{"formula": "TlCa₂Pb₂Te₅", "sg": "I4/mmm", "xc": "r2SCAN", "magnetic moment [μB per formula unit]": 0.00}
{"formula": "CaLa₂YIr", "sg": "P4/mmm", "xc": "r2SCAN", "total magnetic moment [μB per formula unit]": 0.00}
{"formula": "TbIrBe2Si", "sg": "I4mm", "xc": "PBE", "remark": "4f moments left out", "total magnetic moment [μB/formula unit]": 0.00}
{"formula": "NaNi₄O₄F", "sg": "I4/mmm", "xc": "r²SCAN+rVV10", "net magnetic moment [μB per formula unit]": 0.00}
{"formula": "MnPt₄Cu₃", "sg": "Pmmm", "xc": "PBEsol", "remark": "another spin order may be lower", "total spin moment [μB per formula unit]": 3.98}
{"formula": "Na3AlP2", "sg": "Ibam", "xc": "r2SCAN", "net moment [μB/formula unit]": 0.00}
{"formula": "CoCu₂", "sg": "I4/mmm", "xc": "PBEsol", "remark": "another spin order may be lower", "magnetic moment per formula unit [μB]": 1.56}
{"formula": "Co3Pd9Te8", "sg": "C2", "xc": "r2SCAN", "net moment [μB/formula unit]": 0.00}
{"formula": "Rb₁₅LiAg₈Tb₈Cl₄₈", "sg": "Fmm2", "xc": "r²SCAN+rVV10", "remark": "4f moments left out", "magnetic moment [μB/formula unit]": 0.00}
{"formula": "MoVS₂Se₂", "sg": "P3m1", "xc": "r²SCAN+rVV10", "remark": "another spin order may be lower", "net moment [μB/formula unit]": 0.95}
{"formula": "Al4B6O15", "sg": "R3", "xc": "HSE06", "net magnetic moment [μB/formula unit]": 0.00}
{"formula": "Co5Cu", "sg": "P-6m2", "xc": "GAM", "remark": "another spin order may be lower", "net moment [μB/formula unit]": 8.55}